First-principles data

At the PET-OMAD-S (machine-learned potential) level, B$_{3}$P$_{2}$N (space group Imm2, orthorhombic) shows a cell volume V of 114.2 Å³, a number of formula units Z of 2 and a volume per atom of 9.514 Å³.
According to r²SCAN, BeSiO$_{3}$ (space group C222$_{1}$, orthorhombic) has a cell volume V of 186.2 Å³ and a number of formula units Z of 4.
According to r²SCAN+U, InGaCr$_{2}$O$_{6}$ (space group R3, rhombohedral) has a cell volume V (hexagonal axes) of 312.0 Å³ and a number of atoms in the cell of 30.
At the rev-vdW-DF2 level, YInSe3 (space group R3m) shows a cell volume V (hexagonal axes) of 428.7 Å³, a number of atoms in the cell of 15 and a volume per atom of 28.58 Å³.
According to r²SCAN+U, Mn2O3(OH) (space group Pm) has a cell volume V of 62.86 Å³, a number of atoms in the cell of 7 and a volume per atom of 8.980 Å³.
At the GGA-PBEsol level, CuAuAg$_{3}$ (space group C2/c, monoclinic) shows a cell volume V of 314.4 Å³ and a number of formula units Z of 4.
According to r²SCAN+rVV10, Sr2CaBiN (space group P4/mmm) has a cell volume V of 132.3 Å³, a number of formula units Z of 1 and a volume per atom of 26.47 Å³.
According to r²SCAN, Al$_{2}$WSi$_{2}$O$_{3}$N$_{4}$ (space group P3m1, trigonal) has a cell volume V of 124.2 Å³, a number of formula units Z of 1 and a volume per atom of 10.35 Å³.
At the r²SCAN+rVV10 level, K$_{2}$SnBr$_{6}$ (space group P$\bar{3}$1m, trigonal) shows a cell volume V (Z = 1) of 319.1 Å³ and a volume per atom of 35.45 Å³.
According to optB88-vdW, SnO2 (space group Fd-3m) has a cell volume V (24 atoms) of 707.7 Å³.
At the r²SCAN level, YNiGa$_{2}$ (space group R$\bar{3}$m, rhombohedral) shows a cell volume V (hexagonal axes) of 215.6 Å³ and a number of formula units Z of 3.
According to r²SCAN, Ca$_{2}$Bi$_{2}$O$_{7}$ (space group Imma, orthorhombic) has a cell volume V of 621.7 Å³ and a number of formula units Z of 4.
At the r²SCAN level, KLiCd$_{3}$O$_{4}$ (space group Cm, monoclinic) shows a cell volume V (18 atoms) of 270.5 Å³.
At the PET-MAD-S 1.6 (machine-learned potential) level, Pt$_{2}$SeTe$_{3}$ (space group Pm, monoclinic) shows a cell volume V of 153.1 Å³ and a number of formula units Z of 1.
According to r²SCAN, CsTl$_{3}$F$_{4}$ (space group Pm, monoclinic) has a cell volume V of 191.2 Å³ and a number of atoms in the cell of 8.
According to HSE06, Sn$_{2}$NbVO$_{8}$F$_{2}$ (space group Cm, monoclinic) has a cell volume V (28 atoms) of 451.8 Å³.
According to SevenNet-l3i5 (machine-learned potential), GdRh$_{5}$ (space group P6/mmm, hexagonal) has a cell volume V of 103.9 Å³, a number of atoms in the cell of 6 and a volume per atom of 17.32 Å³.
At the LDA level, In$_{5}$Bi$_{3}$ (space group I4/mcm, tetragonal) shows a cell volume V (32 atoms) of 864.1 Å³ and a volume per atom of 27.00 Å³.
According to BEEF-vdW, La3ZnIn2 (space group P4/mmm) has a cell volume V of 180.1 Å³, a number of atoms in the cell of 6 and a volume per atom of 30.01 Å³.
At the WC level, CrO (space group P42/mmc) (remark: not the ground state) shows a cell volume V of 45.24 Å³, a number of atoms in the cell of 4 and a volume per atom of 11.31 Å³.
At the SCAN level, rock-salt TmAs shows a cell volume V (8 atoms) of 184.8 Å³.
According to r²SCAN, GaAlO$_{3}$ (space group R32, rhombohedral) has a cell volume V (hexagonal axes, 30 atoms) of 272.1 Å³.
According to MS1, CaRh$_{3}$Sn$_{2}$ (space group P6/mmm, hexagonal) has a cell volume V (6 atoms) of 117.7 Å³.
According to r²SCAN+rVV10, AgMg$_{2}$AlSe$_{4}$ (space group I$\bar{4}$2m, tetragonal) has a cell volume V (16 atoms) of 401.9 Å³ and a volume per atom of 25.12 Å³.